[r2SCAN+D3(BJ)] HfTaTe [P4/nmm] (remark: doubtful): D(E) averaged from about 0.4 eV below to about 0.4 eV above EF = 0.575 states/eV per atom
[LDA] V12CuGe3 [Pmmm], neutral vanadium vacancy (site 3 of 5), 32-atom cell: D(E) averaged from about 0.4 eV below to about 0.4 eV above EF = 1.250 states/eV per atom
[LDA] Fe2Co2Al3Si [P4/mmm], 4 + 4 superlattice: D(E) averaged from about 0.4 eV below to about 0.4 eV above EF = 0.777 states/eV per atom, spin polarisation in the vicinity of the Fermi level = -11.13 %, maximum site-projected spin moment = 0.269 μ_B
[revTPSS] MgAg2GeSe4 [Ama2]: D(E) averaged from about 0.4 eV below to about 0.4 eV above EF = 0.393 states/eV per atom
[r²SCAN] Zr2AuAg [I4/mmm], Cd substituting for Au, 1 in 8: D(E) averaged from about 0.4 eV below to about 0.4 eV above EF = 0.927 states/eV per atom
[PBEsol] Cr5NiSe8 [P2/m] (remark: doubtful): D(E) averaged from about 0.4 eV below to about 0.4 eV above EF = 0.449 states/eV per atom, spin polarisation in the vicinity of the Fermi level = 52.80 %, maximum site-projected spin moment = 3.001 μ_B
[PBEsol] SrLaIr [P3m1], Gd substitutional on La, 1 in 9: D(E) averaged from about 0.4 eV below to about 0.4 eV above EF = 0.517 states/eV per atom, spin polarisation in the vicinity of the Fermi level = -1.06 %, total spin magnetic moment of the cell = 7.148 μ_B, maximum site-projected spin moment = 6.922 μ_B
[HSE06] Au2SnSb [Pmc21]: D(E) averaged from about 0.4 eV below to about 0.4 eV above EF = 0.385 states/eV per atom
[PBEsol] YbPt5 [P6/mmm] (remark: doubtful: two programs disagree under PBEsol): D(E) averaged from about 0.4 eV below to about 0.4 eV above EF = 0.634 states/eV per atom
[rev-vdW-DF2] CuMnTe2 [P-4m2], neutral Cu interstitial, 32-atom cell: D(E) averaged from about 0.4 eV below to about 0.4 eV above EF = 0.405 states/eV per atom, spin polarisation in the vicinity of the Fermi level = 73.59 %, total spin magnetic moment of the cell = 32.97 μ_B, maximum site-projected spin moment = 3.922 μ_B
[PBEsol] URuSn [P31m], Al substituting for Sn, 1 in 9: D(E) averaged from about 0.4 eV below to about 0.4 eV above EF = 1.827 states/eV per atom, spin polarisation in the vicinity of the Fermi level = 57.11 %, total spin magnetic moment of the cell = 12.03 μ_B, maximum site-projected spin moment = 1.468 μ_B
[r²SCAN] Ni2TlSe2 [I4/mmm], neutral antisite Se on the Tl sublattice, 25-atom cell: D(E) averaged from about 0.4 eV below to about 0.4 eV above EF = 0.880 states/eV per atom